Computed values

At the LDA level, AlPN2 (space group P-6m2, No. 187) shows a unit cell volume of 47.66 Å³, a number of atoms in the cell of 4 and a volume per atom of 11.92 Å³.
According to r2SCAN, Sr2AlGe (space group Amm2) has a volume of the conventional unit cell (8 atoms) of 247.2 Å³ and a volume per atom of 30.90 Å³.
At the r2SCAN+rVV10 level, Rb3Ce3CdS8 (space group R-3m, No. 166) shows a volume of the conventional unit cell (hexagonal axes, Z = 3) of 1322 Å³.
According to PBEsol, Sc2RuIr (space group P4/mmm, No. 123) has a unit cell volume (Z = 1) of 64.11 Å³ and a volume per atom of 16.03 Å³.
At the r2SCAN+rVV10 level, MgHg3S4 (space group P-43m) shows a unit cell volume (8 atoms) of 198.1 Å³ and a volume per atom of 24.76 Å³.
At the r2SCAN+rVV10 level, TlInGa2I4 (space group P2/m, No. 10) shows a volume of the conventional unit cell (8 atoms) of 301.8 Å³.
According to PBE, spinel MgGa2O4 has a volume of the conventional unit cell (Z = 8) of 604.8 Å³.
According to r2SCAN+rVV10, La2BCN (space group I4mm, No. 107) has a unit cell volume (10 atoms) of 163.5 Å³ and a volume per atom of 16.35 Å³.
At the PBEsol level, GeTeO4 (space group Cmmm, No. 65) shows a cell volume of 142.7 Å³, a number of atoms in the cell of 12 and a volume per atom of 11.89 Å³.
According to r2SCAN+U, Sr6Ni5O15 (space group R-3, No. 148) has a unit-cell volume (hexagonal axes, Z = 6) of 1938 Å³.
According to PBEsol, InZr3 (space group I4/mmm, No. 139) has a cell volume (8 atoms) of 173.4 Å³.
At the PBEsol level, MgCdSSe (space group Cm, No. 8) shows a volume of the unit cell of 608.5 Å³ and a number of formula units Z of 6.
At the PBE+D3(BJ) level, ordered Zn0.5Cd0.5Te (space group R3m, No. 160) shows a unit cell volume (hexagonal axes, 12 atoms) of 388.6 Å³.
At the r2SCAN+rVV10 level, C3H10CaCl2N2O4 (space group P-1, No. 2) shows a volume of the unit cell of 477.4 Å³, a number of atoms in the cell of 44 and a volume per atom of 10.85 Å³.
At the PBEsol level, ScAlN2 (space group C2/m, No. 12) shows a unit cell volume of 183.2 Å³ and a number of formula units Z of 4.
At the r2SCAN+rVV10 level, ordered GeSe0.8S0.2 (space group C2/m, No. 12) shows a volume of the unit cell (20 atoms) of 427.6 Å³ and a volume per atom of 21.38 Å³.
According to HSE06, In2GaAlP4 (space group Cm) has a volume of the conventional unit cell (16 atoms) of 366.5 Å³.
According to r2SCAN+rVV10, Ta3SeBr7 (space group P3m1, No. 156) has a unit cell volume (11 atoms) of 282.3 Å³.
According to PET-MAD-S 1.6 (machine-learned potential), BeZnTe2 (space group I-42d, No. 122) has a unit cell volume (Z = 4) of 407.3 Å³.
According to SOGGA11, Al7PSb6 (space group I-4m2, No. 119) has a unit cell volume of 782.8 Å³ and a number of formula units Z of 2.
At the MS0 level, Sc2Si (space group I4/mcm, No. 140) shows a conventional cell volume of 247.9 Å³ and a number of formula units Z of 4.
According to PET-OMat-S (machine-learned potential), NiAl2O4 (space group Fd-3m, No. 227) has a conventional cell volume of 545.1 Å³ and a number of atoms in the cell of 56.
At the r2SCAN level, SrSn2Bi2 (space group P-3m1, No. 164) shows a unit cell volume (Z = 1) of 184.6 Å³.
At the MS-B86bl level, MgSiBi2 (space group P4/mmm, No. 123) shows a unit cell volume of 99.67 Å³ and a number of formula units Z of 1.
At the r2SCAN level, LiTaO3 (space group P4/mbm) shows a cell volume of 113.5 Å³ and a number of formula units Z of 2.
According to r2SCANh, Ti3Sn12TeO32 (space group Fmmm) has a unit cell volume of 2264 Å³ and a number of atoms in the cell of 192.
According to HSE06, LiZn4GaN4 (space group C2, No. 5) has a volume of the unit cell of 224.6 Å³ and a number of atoms in the cell of 20.
According to PBE, Al2InGaP3As (space group Cm) has a unit cell volume of 365.0 Å³, a number of formula units Z of 2 and a volume per atom of 22.81 Å³.
At the HISS level, paramontroseite VO2 (space group Pnma, No. 62) shows a unit-cell volume of 127.8 Å³ and a number of formula units Z of 4.
According to rev-vdW-DF2, Cd4S2SeTe (space group Pmm2) has a volume of the conventional unit cell of 198.6 Å³ and a number of formula units Z of 1.
According to HSE06, Cu2InGaO4 (space group R-3m, No. 166) has a cell volume (hexagonal axes) of 296.2 Å³ and a number of formula units Z of 3.
According to r2SCAN, PbLaZnNbO6 (space group R3) has a unit cell volume (hexagonal axes, Z = 3) of 392.5 Å³ and a volume per atom of 13.08 Å³.